First-principles data

SnGeS2Se2 (Cm, no. 8), under biaxial strain of +1% in the (100) plane by PET-MAD-S 1.6+D3(BJ) (machine-learned potential) → strain energy Es 2.195 meV/atom, avg. in-plane stress (+ = tension) 1.524 GPa
Pb5SnS4Se2 (P-3m1), -1.2% biaxial strain in the (11-20) plane by PBEsol → strain energy Es 2.441 meV/atom, avg. in-plane stress (+ = tension) -1.294 GPa
PbSnSSe (P2/m, no. 10), -1.5% [100] uniaxial strain by HSE06 → strain energy Es 1.776 meV/atom, axial stress under uniaxial loading (tensile positive) -0.851 GPa
CaMg5Se6 (C2/m, no. 12), under biaxial strain of +1% in the (100) plane by SevenNet-l3i5+D3(BJ) (machine-learned potential) → strain energy Es 1.514 meV/atom, avg. in-plane stress (+ = tension) 1.141 GPa
Sr2HfS4 (Pbam, no. 55), +1% [010] uniaxial strain by r2SCAN → strain energy Es 0.371 meV/atom, axial stress under uniaxial loading (tensile positive) 0.467 GPa
PtAg3 (Pm-3m, no. 221), under biaxial strain of +1% in the (111) plane by PET-OMAD-S (machine-learned potential) → strain energy Es 2.175 meV/atom, avg. in-plane stress (+ = tension) 2.097 GPa
GaB2P3 (P3m1, no. 156), ε_biax = +1.6% in the (0001) plane, all other strains zero by PET-MAD-S 1.6 (machine-learned potential) → strain energy Es 6.636 meV/atom, avg. in-plane stress (+ = tension) 4.503 GPa
β-W, -0.5% [110] uniaxial strain by spline MEAM (force field) → strain energy Es 0.258 meV/atom, axial stress under uniaxial loading (tensile positive) -1.097 GPa
In7PAs4Sb2 (R3m), +4.5% biaxial strain in the (10-10) plane by PBEsol → strain energy Es 32.61 meV/atom, avg. in-plane stress (+ = tension) 3.750 GPa
Mg3BN3 (P4/mmm), -1.2% uniaxial strain along [110] by PBEsol → strain energy Es 0.771 meV/atom, axial stress under uniaxial loading (tensile positive) -1.890 GPa
BaSr2CaSe4 (Cmmm), +0.75% biaxial strain in the (010) plane by r2SCAN → strain energy Es 1.175 meV/atom, avg. in-plane stress (+ = tension) 0.794 GPa
Zr5Te4 (I4/m, no. 87), +3% [100] uniaxial strain by CHGNet 0.3.0 (machine-learned potential) → strain energy Es 2.037 meV/atom, axial stress under uniaxial loading (tensile positive) 0.831 GPa
Sr5MgO6 (C2/m, no. 12), under biaxial strain of +1% in the (100) plane by LDA → strain energy Es 1.985 meV/atom, avg. in-plane stress (+ = tension) 2.054 GPa